Computed values

Crystal, Symmetry, Theory, Result
K2PdF3Cl, Amm2, SCAN, conventional cell volume (14 atoms) 271.2 Å³
Sr4As2HBr, R-3m, PET-OMAD-S+D3(BJ) (machine-learned potential), unit cell volume (hexagonal axes) 654.3 Å³; number of formula units Z 3
YPt4Al, Pmma, r2SCAN meta-GGA, volume of the unit cell 210.2 Å³; number of atoms in the cell 12; volume per atom 17.52 Å³
Li2PbSnS2Se2, P2, r2SCAN meta-GGA, cell volume 385.1 Å³; number of formula units Z 2
LaReFeSi2 (lanthanum rhenium iron silicide), Imma, GGA-PBE, unit cell volume (20 atoms) 347.2 Å³; volume per atom 17.36 Å³
BaSrNF, R3m, MS0, "unit cell volume (hexagonal axes, 12 atoms) 250.1 Å³; volume per atom 20.84 Å³"
Ti6Ga2C (titanium gallium carbide), P4/mmm, HSE12s, volume of the conventional unit cell 135.0 Å³; number of formula units Z 1; volume per atom 15.00 Å³
Sc5AlN6 (scandium aluminum nitride), C2/m, GGA-PBE, unit cell volume (Z = 2) 266.1 Å³
Mg2SnGeO6, R3, PET-OMAD-S (machine-learned potential), cell volume V (hexagonal axes) 316.1 Å³; number of formula units Z 3; volume per atom 10.54 Å³
RbTl4F5 (rubidium thallium fluoride), I4/m, r2SCAN meta-GGA, unit cell volume 435.2 Å³; number of formula units Z 2; volume per atom 21.76 Å³
Ga6NP4As, P3m1, r2SCAN meta-GGA, cell volume (Z = 1) 229.7 Å³
Ru-Rh compound Ru3Rh, Pm-3m, r2SCAN meta-GGA, conventional cell volume 54.27 Å³; number of formula units Z 1
Al2SnTe (aluminum tin telluride), I-42d, HSE06 hybrid DFT, unit-cell volume (16 atoms) 484.2 Å³
Cr2Mo4O9, P-3c1, r2SCAN+U, cell volume 336.0 Å³; number of atoms in the cell 30
KBiSe2 (potassium bismuth selenide), R-3m, r2SCAN+D4, unit-cell volume (hexagonal axes) 361.9 Å³; number of atoms in the cell 12
UMnC2 (uranium manganese carbide), Pnma, r2SCAN+rVV10, unit cell volume 186.1 Å³; number of atoms in the cell 16
K2S2O6, P321, r2SCAN meta-GGA, unit cell volume 518.1 Å³; number of formula units Z 3
Ba2CuF6 (barium copper fluoride), Cmce, r2SCAN meta-GGA, unit-cell volume 545.4 Å³; number of atoms in the cell 36; volume per atom 15.15 Å³
Er4HfAs2Se2S, Immm, r2SCAN+rVV10, conventional cell volume (Z = 2) 432.6 Å³
In3As4F9, R-3m, r2SCAN+rVV10, "cell volume V (hexagonal axes, Z = 6) 2073 Å³; volume per atom 21.59 Å³"
Rb2InBiI6 (rubidium indium bismuth iodide), R-3, MS-B86bl, conventional cell volume (hexagonal axes) 1555 Å³; number of formula units Z 3
ZrIrSi (zirconium iridium silicide), Pnma, MS1, unit cell volume 191.0 Å³; number of atoms in the cell 12
2H-MoTe2, P6_3/mmc, r2SCAN+rVV10, unit cell volume 154.1 Å³; number of formula units Z 2
Mg-V-Ru compound MgV4Ru5, P4/mmm, r2SCAN meta-GGA, volume of the unit cell (Z = 1) 137.0 Å³; volume per atom 13.70 Å³